Computed values

Task: estimate the r²SCAN+rVV10 shifted to the HSE06 gap result for Rb2PbThSe4 [P2/m].
Answer: refractive index at 589 nm normal to the ab plane 2.45, refractive index n<sub>b</sub> at 589 nm 2.71 and real part of the refractive index for E ∥ a at 589 nm 2.77

Task: estimate the r2SCAN result for NaSr<sub>3</sub>RuO<sub>6</sub> [R-3c] (at T = 600 K).
Answer: phonon thermal conductivity in the a direction inside one 100 nm grain 2.1 W/m-K, phonon thermal conductivity in the b direction inside one 100 nm grain 2.1 W/m-K and lattice thermal conductivity along the c axis within a single 100 nm grain 2.2 W/m-K

Q: What does r2SCAN give for YAu<sub>5</sub> [P6/mmm] (constrained to the YZn<sub>5</sub> lattice)?
A: The computed electronic band gap is 0.00 eV.

Q: What does HSE06 give for CsYPuI<sub>6</sub> [P312]?
A: The computed smallest direct band-gap energy E<sub>g</sub>,dir is 1.50 eV.

Task: estimate the r2SCAN result for the (132) surface of Sr<sub>13</sub>Rh<sub>2</sub> [P-1] (terminated by Sr (out of Sr<sub>9</sub>Rh<sub>2</sub>), with 2 Sr, Sr<sub>8</sub>Rh<sub>2</sub> (out of Sr<sub>9</sub>Rh<sub>2</sub>) and 2 Sr beneath).
Answer: electron work function 2.47 eV

Q: What does r2SCAN give for KIn4 [I4/mmm]?
A: The interband imaginary permittivity ε″ at 3 eV is 15 and the interband imaginary permittivity ε″ at 5 eV is 3.1.

Q: What does r2SCAN give for YbPtSn [P-62m]?
A: The wavelength of the reflectance dip is 400 nm and the reflectivity at the dip is 40 %.

Task: estimate the r²SCAN+U result for MgV<sub>4</sub>O<sub>10</sub> [Amm2] (at T = 300 K).
Answer: median group velocity of heat-carrying phonons along the direction of highest thermal conductivity 2.5 km s⁻¹ and median relaxation time of heat-carrying phonons along the highest-κ direction 1.4 ps

Task: estimate the r2SCAN result for HgCrO4 [P21/c].
Answer: computed electronic band gap 2.01 eV

In experiments on Ga2Se3 (phase not stated), the formation enthalpy is -406 kJ/mol (298 K, emf cell).
Task: estimate the BLYP result for β-Ga<sub>2</sub>Se<sub>3</sub> [Cc].
Answer: E<sub>f</sub> -0.59 eV per atom

Q: What does r²SCAN with HSE06 band edges give for Zr<sub>Si</sub> in HfSiO<sub>4</sub> [I4<sub>1</sub>/amd] (under the most favorable growth conditions for the defect)?
A: The formation energy E<sub>f</sub> of the defect with charge +4 for a Fermi level at the top of the valence band is 1.40 eV, the formation energy E<sub>f</sub> of the defect with charge +3 for a Fermi level at the top of the valence band is 1.00 eV, the formation energy E<sub>f</sub> of the defect with charge 0 for a Fermi level at the top of the valence band is 2.98 eV, the formation energy E<sub>f</sub> of the defect with charge -1 for a Fermi level at the top of the valence band is 9.56 eV, the formation energy E<sub>f</sub> of the defect with charge -2 for a Fermi level at the top of the valence band is 15.95 eV and the formation energy E<sub>f</sub> of the defect with charge -3 for a Fermi level at the top of the valence band is 22.88 eV.

Task: estimate the r²SCAN with HSE06 band edges result for Be<sub>Al</sub> in AgAlO<sub>2</sub> [Pna2<sub>1</sub>] (host decomposition products as atomic reservoirs) (remark: further charges may be stable).
Answer: formation energy E<sub>f</sub> of the defect with charge 0 for a Fermi level at the top of the valence band 1.25 eV and formation energy E<sub>f</sub> of the defect with charge -1 for a Fermi level at the top of the valence band 2.58 eV

Task: estimate the HSE06 result for Ra6Zr2Ti3SnO18 [P-3m1].
Answer: net spin moment 0.00 μ_B/atom

Q: What does r2SCAN give for a neutral Si vacancy in Tl4SiS4 [Cc] (Si-rich)?
A: The defect formation energy is 3.90 eV.

Task: estimate the r2SCAN result for Ta<sub>3</sub>V<sub>8</sub>Ir [R3m].
Answer: mean Bader effective charge Q<sub>B</sub> of Ta 0.39 e, mean Bader effective charge Q<sub>B</sub> of V 0.10 e and mean Bader effective charge Q<sub>B</sub> of Ir -1.97 e

Q: What does r2SCAN give for Ag<sub>3</sub>Sc<sub>3</sub>ZrSe<sub>8</sub> [R-3m]?
A: The Zr-site V<sub>zz</sub> is 0.175 ×10²¹ V/m², the asymmetry parameter of the electric field gradient at Zr is 0.00, the abs(C<sub>Q</sub>) for Zr is 0.745 MHz and the maximum zirconium nuclear quadrupole resonance (NQR) frequency is 0.224 MHz.

Q: What does r2SCAN give for Y<sub>5</sub>HfP<sub>6</sub> [C2/m]?
A: The modulus of rigidity (G) is 71.0 GPa, the elastic modulus (E) is 172 GPa, the Poisson's ratio (μ) is 0.21, the ρ<sub>calc</sub> is 5.12 g/cm3, the modulus of hydrostatic compression is 99.4 GPa and the universal anisotropy index A^U is 0.41.

Q: What does HSE06 give for Ba3SrLa2Te6 [C2/m]?
A: The computed electronic band gap is 0.00 eV.

Q: What does r²SCAN+U give for InMo<sub>4</sub>O<sub>6</sub> [P4/mbm]?
A: The mean Bader effective charge Q<sub>B</sub> of In is 1.01 e, the mean Bader effective charge Q<sub>B</sub> of Mo is 1.57 e and the mean Bader effective charge Q<sub>B</sub> of O is -1.21 e.

Task: estimate the r²SCAN with HSE06 band edges result for N<sub>S</sub> in HgBeS<sub>2</sub> [I-42d] (under the most favorable growth conditions for the defect).
Answer: defect formation energy at mid-gap 2.74 eV

Task: estimate the r²SCAN with HSE06 band edges result for V<sub>P</sub> in chalcopyrite MgSiP<sub>2</sub> (under the most favorable growth conditions for the defect).
Answer: defect formation energy at mid-gap 2.62 eV

Q: What does r2SCAN give for Sc<sub>4</sub>ZnIn<sub>3</sub> [Im-3m]?
A: The bulk elastic modulus is 75 GPa.

Q: What does r2SCAN give for Ti<sub>2</sub>Nb<sub>3</sub>Sn<sub>2</sub> [C2/m]?
A: The small-sphere absorption in water over the 400–700 nm range is 12 μm²/μm³ and the small-sphere absorption in water over the 700–1350 nm range is 4.2 μm²/μm³.

Q: What does r2SCAN give for Mo<sub>4</sub>Cr<sub>2</sub>Zn<sub>3</sub>C<sub>3</sub> [C2/c]?
A: The magnetisation μ<sub>0M</sub> is 0.28 T and the spin polarization at E<sub>F</sub> is -19 %.

Q: What does r2SCAN give for RuRh<sub>5</sub>Ga<sub>6</sub> [Immm]?
A: The Drude plasma frequency is 4.28 eV, the Fermi velocity v<sub>F</sub> (rms) is 7.25 ×10⁵ m/s, the resistivity–mean free path product (ρλ) is 22.5 ×10⁻¹⁶ Ω m², the smallest principal plasma frequency is 4.07 eV, the largest principal plasma frequency is 4.59 eV and the ρ × λ (best axis) is 20.3 ×10⁻¹⁶ Ω m².

Task: estimate the r2SCAN result for ordered TiGe<sub>1.5</sub>Si<sub>0.5</sub> [C222<sub>1</sub>].
Answer: vibrational free energy F<sub>vib</sub> at T = 50 K 38 meV per atom, vibrational free energy F<sub>vib</sub> at T = 100 K 36 meV per atom, vibrational free energy F<sub>vib</sub> at T = 200 K 22 meV per atom, vibrational free energy F<sub>vib</sub> at T = 298 K -2 meV per atom, vibrational free energy F<sub>vib</sub> at T = 600 K -118 meV per atom and vibrational free energy F<sub>vib</sub> at T = 1000 K -330 meV per atom

Task: estimate the r2SCAN result for MgZn<sub>3</sub>(CO<sub>3</sub>)<sub>4</sub> [R-3].
Answer: 298 K rms displacement ⟨u_c²⟩^(1/2) of oxygen atoms 0.094 Å and rms thermal displacement of O atoms normal to the c axis at 298 K 0.075 Å

Task: estimate the r²SCAN+rVV10 result for LaYO<sub>3</sub>(001)/Cu(110) (remark: this method missed its lab check).
Answer: out-of-plane optical permittivity ε<sub>∞</sub>,⊥ of the film 4.39

Task: estimate the r2SCAN result for Co<sub>2</sub>NiInN [P4/mmm].
Answer: interband imaginary permittivity ε″ at 0.5 eV 43, interband imaginary permittivity ε″ at 0.75 eV 29, interband imaginary permittivity ε″ at 1 eV 18, interband imaginary permittivity ε″ at 1.25 eV 15, interband imaginary permittivity ε″ at 1.5 eV 16 and interband imaginary permittivity ε″ at 2 eV 15

Q: What does r²SCAN+rVV10 shifted to the HSE06 gap give for K3Ce2TmS6 [C2/m]?
A: The refractive index at 589 nm normal to the ab plane is 1.99, the refractive index at 589 nm for light polarized at 30° to a is 2.10 and the refractive index at 589 nm in a direction 30° from the b axis is 2.10.

Task: estimate the r²SCAN+rVV10 result for Ca<sub>4</sub>SnTe<sub>5</sub> [I4/mmm].
Answer: E<sub>f</sub> -1.59 eV per atom

Q: What does r2SCAN give for NbNiAs<sub>2</sub> [Pnma]?
A: The wavelength of the reflectance dip is 440 nm and the reflectivity at the dip is 43 %.